Computed values

- tetragonal Pt3 Zr2 (I4/mmm, No. 139): GGA-PBEsol V/N 18 Å³ per atom
- Nb14WRh (Cmmm): r²SCAN N(E<sub>F</sub>) 0.95 per eV per atom
- InSb(100) (F-43m) deposited on CdTe(100) (F-43m), fit 2: r2SCAN+rVV10 minimum film–substrate interatomic distance 2.76 angstrom
- orthorhombic B3 Cs1 Ge1 O7 (Pna2<sub>1</sub>, No. 33): r²SCAN second-order elastic constant C<sub>44</sub> 31.3 GPa, second-order elastic constant C<sub>55</sub> 8.6 GPa, second-order elastic constant C<sub>66</sub> 23.3 GPa
- rhombohedral As4 Ir4 Se3 Te1 (R3, No. 146): r²SCAN V/N 18 Å³ per atom
- Ba3La2YTe6 (C2/m): r2SCAN+rVV10 ρλ along the worst axis 27.7 ×10⁻¹⁶ Ω m²
- monoclinic Mg3 O5 W1 (C2/m, No. 12): r2SCAN+U magnetization M 0.0 μB/atom
- monoclinic Cu1 Ir2 Zn1 (C2/m, No. 12): r²SCAN iridium 5d density of states at the Fermi energy per eV per iridium atom 1.34, copper 3d density of states at the Fermi energy per eV per copper atom 0.32, zinc 3d density of states at the Fermi energy per eV per zinc atom 0.025